Calculated properties

[DFT (r2SCAN)] tetragonal Mg2Pt5ZnB2 (P4/mbm): colour CIELAB (L*) = 79, colour CIELAB (a*) = 0.00, colour CIELAB (b*) = 2, colour CIELAB (C*) = 2
[DFT (r2SCAN)] orthorhombic Y3RhPt2In2Sn (Amm2): colour CIELAB (L*) = 75, colour CIELAB (a*) = -1, colour CIELAB (b*) = -1, colour CIELAB (C*) = 1
[DFT (r2SCAN)] hexagonal Y3Mg3CuZnGa (P-6): colour CIELAB (L*) = 84, colour CIELAB (a*) = -6, colour CIELAB (b*) = 8, colour CIELAB (C*) = 9
[DFT (r2SCAN)] Pt2ZrAl (P63/mmc): colour CIELAB (L*) = 69, colour CIELAB (a*) = 0.00, colour CIELAB (b*) = -11, colour CIELAB (C*) = 11
[DFT (r2SCAN)] rhombohedral Nb6C3N (R3): colour CIELAB (L*) = 79, colour CIELAB (a*) = 0.00, colour CIELAB (b*) = 3, colour CIELAB (C*) = 3
[DFT (r2SCAN)] cubic ScMgRhCu (F-43m): colour CIELAB (L*) = 73, colour CIELAB (a*) = 9, colour CIELAB (b*) = 3, colour CIELAB (C*) = 9
[DFT (r2SCAN)] orthorhombic Mg3GaAl (Immm): colour CIELAB (L*) = 90, colour CIELAB (a*) = 0.00, colour CIELAB (b*) = -1, colour CIELAB (C*) = 1
[DFT (r2SCAN)] SrCa2Zn (P4mm): colour CIELAB (L*) = 87, colour CIELAB (a*) = -2, colour CIELAB (b*) = 22, colour CIELAB (C*) = 22
[DFT (r2SCAN)] orthorhombic CaRhAl (Pnma): colour CIELAB (L*) = 82, colour CIELAB (a*) = -1, colour CIELAB (b*) = 1, colour CIELAB (C*) = 2
[DFT (r2SCAN)] tetragonal Mg2Ir3PtGe4 (P-4m2): colour CIELAB (L*) = 79, colour CIELAB (a*) = -4, colour CIELAB (b*) = 1, colour CIELAB (C*) = 4
[DFT (r2SCAN)] hexagonal BaCuZn (P6_3/mmc): colour CIELAB (L*) = 84, colour CIELAB (a*) = 0.00, colour CIELAB (b*) = 9, colour CIELAB (C*) = 9
[DFT (r2SCAN)] orthorhombic Ca2LaSi4 (Immm): colour CIELAB (L*) = 65, colour CIELAB (a*) = 6, colour CIELAB (b*) = -7, colour CIELAB (C*) = 9
[DFT (r2SCAN)] L10 TiGa (P4/mmm): colour CIELAB (L*) = 74, colour CIELAB (a*) = 1, colour CIELAB (b*) = 1, colour CIELAB (C*) = 2
[DFT (r2SCAN)] tetragonal V2MoB2 (P4/mbm): colour CIELAB (L*) = 79, colour CIELAB (a*) = -1, colour CIELAB (b*) = -1, colour CIELAB (C*) = 1
[DFT (r2SCAN)] monoclinic Nb2BeGe (P2_1/m): colour CIELAB (L*) = 76, colour CIELAB (a*) = 0.00, colour CIELAB (b*) = 3, colour CIELAB (C*) = 3
[DFT (r2SCAN)] cubic TaVMoFe (F-43m): colour CIELAB (L*) = 80, colour CIELAB (a*) = 3, colour CIELAB (b*) = 1, colour CIELAB (C*) = 3